Calculations on LiNbO3-type ZnGeO₃ (#161) with r²SCAN yield a crystallographic density Dx of 6.52 g/cm^3 and a cohesive energy of the solid of 4.47 eV per atom.
With r²SCAN, we obtain for FeGe (#123) a crystallographic density Dx of 8.50 g/cm^3, a decomposition energy (negative if stable) of 321 meV/atom, a cohesive energy of the solid of 4.00 eV per atom and an electronic density of states at the Fermi level N(EF) of 0.36 per eV per atom.
Calculations on amorphous Ge30In29Sn29Zn12 oxide with r2SCAN+rVV10 (remark: a learned potential made the glass) yield a mass density ρm of 5.89 g/cm^3.
Calculations on FeMnF₆ (#13) with r2SCAN+U yield a crystallographic density Dx of 3.71 g/cm^3 and a decomposition energy (negative if stable) of 23 meV/atom.
Calculations on AlMoNb₂ (#131) with r²SCAN yield a crystallographic density Dx of 7.613 g/cm^3, an average nearest-neighbor distance of 2.771 angstrom, a unit-cell edge length a of 6.489 angstrom and a c lattice constant of 6.398 angstrom.
With r²SCAN, we obtain for Tl₃Er₅ (#193) a crystallographic density Dx of 10.8 g/cm^3.
Calculations on CuGe₃ (#64) with r²SCAN yield a crystallographic density Dx of 6.92 g/cm^3, a decomposition energy (negative if stable) of 319 meV/atom, a cohesive energy of the solid of 3.56 eV per atom and an electronic density of states at the Fermi level N(EF) of 0.38 per eV per atom.
Calculations on Al4SiC4 (Pnma) with r2SCAN+rVV10 yield a crystallographic density Dx of 3.05 g/cm^3 and a cohesive energy of the solid of 5.84 eV per atom. When Al4SiC4 (hexagonal, P63mc) is measured, the density is 3.03 g/cm³.
With r²SCAN, we obtain for Ir₄CoSc₅ (#123) a crystallographic density Dx of 10.7 g/cm^3.
Calculations on amorphous 31GeO₂–31TiO₂–19SiO₂–19TeO₂ (mol%) with r2SCAN+rVV10 (remark: a learned potential made the glass) yield a dens. of 3.787 g/cm^3, a Young modulus of 58.091 GPa, an average coordination number of the cations of 4.411, a mean bond length ⟨d⟩ of 1.810 angstrom and a formation energy per atom of -2.295 eV per atom.
Calculations on Cd₂Mg₄Tl₂Te₇ (#119) with r²SCAN yield a crystallographic density Dx of 5.23 g/cm^3 and a cohesive energy of the solid of 2.70 eV per atom.
Calculations on amorphous 37Ta₂O₅–42.5BaO–20.5ZrO₂ (mol%) with r2SCAN+rVV10 (remark: a learned potential made the glass) yield a dens. of 6.743 g/cm^3, a Young modulus of 72.065 GPa, an average coordination number of the cations of 6.470, a mean bond length ⟨d⟩ of 2.309 angstrom and a formation energy per atom of -3.270 eV per atom.
Calculations on Mo₃Te₃I (#148) with r²SCAN yield a crystallographic density Dx of 6.96 g/cm^3, a decomposition energy (negative if stable) of -6 meV/atom, a cohesive energy of the solid of 3.90 eV per atom and an electronic density of states at the Fermi level N(EF) of 0.42 per eV per atom.
With r²SCAN, we obtain for BeAcGe (#194) a crystallographic density Dx of 7.46 g/cm^3, a decomposition energy (negative if stable) of -31 meV/atom, a cohesive energy of the solid of 4.32 eV per atom and an electronic density of states at the Fermi level N(EF) of 0.41 per eV per atom.
Calculations on Fe₈Sb₃As (#107) with r²SCAN yield a crystallographic density Dx of 7.761 g/cm^3, an average nearest-neighbor distance of 2.528 angstrom, a unit-cell edge length a of 5.627 angstrom, a c lattice constant of 11.99 angstrom, an average distance between As and its 9 nearest neighbours of 2.704 angstrom and an average distance between Sb and its 9 nearest neighbours of 2.758 angstrom.
With r²SCAN, we obtain for AgLa₃N₃ (#123) a crystallographic density Dx of 7.226 g/cm^3, an average nearest-neighbor distance of 2.353 angstrom, a unit-cell edge length a of 3.763 angstrom, a c lattice constant of 9.195 angstrom and a mean distance d_avg of the 2 nearest atoms from the Ag site of 2.119 angstrom.
Calculations on GaAt₃ (#12) with r2SCAN+D3(BJ) yield a crystallographic density Dx of 7.380 g/cm^3, an average nearest-neighbor distance of 2.889 angstrom, a unit-cell edge length a of 7.213 angstrom, a lattice parameter b of 12.51 angstrom, a c lattice constant of 7.340 angstrom and a lattice angle β of the conventional cell of 108.0 °.
With r2SCAN+rVV10, we obtain for MoTiW₂S₈ (#156) a crystallographic density Dx of 5.788 g/cm^3, an average nearest-neighbor distance of 2.411 angstrom, a unit-cell edge length a of 3.208 angstrom, a c lattice constant of 24.71 angstrom and a mean distance d_avg of the 3 nearest atoms from the S site of 2.411 angstrom.
Calculations on Co₃Nb₅ (#229) with GGA-PBEsol yield a crystallographic density Dx of 8.95 g/cm^3, a decomposition energy (negative if stable) of 183 meV/atom and an electronic density of states at the Fermi level N(EF) of 0.75 per eV per atom.
With r2SCAN+U, we obtain for Sc₂FeYO₆ (#7) a crystallographic density Dx of 4.76 g/cm^3 and a decomposition energy (negative if stable) of 35 meV/atom.
With r²SCAN, we obtain for MgAl2SiP4 (P-42m) a crystallographic density Dx of 2.32 g/cm^3 and a cohesive energy of the solid of 3.97 eV per atom.
With r²SCAN, we obtain for InTlSeS (#160) a crystallographic density Dx of 6.94 g/cm^3, a decomposition energy (negative if stable) of 22 meV/atom and a cohesive energy of the solid of 3.16 eV per atom.
Calculations on Zn₃LiNaO₄ (#8) with r²SCAN yield a crystallographic density Dx of 4.71 g/cm^3, a decomposition energy (negative if stable) of 10 meV/atom and a cohesive energy of the solid of 3.72 eV per atom.
With revTPSS, we obtain for ZnSrSi (#187) a crystallographic density Dx of 4.25 g/cm^3 and an electronic density of states at the Fermi level N(EF) of 0.40 per eV per atom. As measured, ZnSrSi (Ni2In type, P63/mmc) has a density of 4.13 g/cm³ (direct density measurement).